First-principles data

We ran TASK on RbVBr$_{6}$ [F$\bar{4}$3m] and found that its calculated band gap is 0.77 eV.

When Li$_{14}$P$_{2}$O$_{3}$N$_{6}$ [P$\bar{3}$] (at T = 300 K) is calculated with r2SCAN, the κ$_{L}$ along a is 7.5 W/m-K, the lattice thermal conductivity κ$_{l}$ in the b direction is 7.5 W/m-K and the lattice thermal conductivity along the c axis is 6.7 W/m-K.

We ran r2SCAN+rVV10 on InSnF$_{7}$ [P2$_{1}$] and found that its calculated band gap is 4.14 eV.

We ran r2SCAN+rVV10 on TlGeBrF$_{2}$ [P2$_{1}$/m] and found that its Ge 4p electron count per atom (filled states) is 1.2, its DOS-weighted average of E − E$_{VBM}$ over occupied Ge 4p states is -3.42 eV, its Br 4p electron count per atom (filled states) is 5.3, its DOS-weighted average of E − E$_{VBM}$ over occupied Br 4p states is -1.84 eV, its F 2p electron count per atom (filled states) is 5.6 and its DOS-weighted average of E − E$_{VBM}$ over occupied F 2p states is -4.42 eV.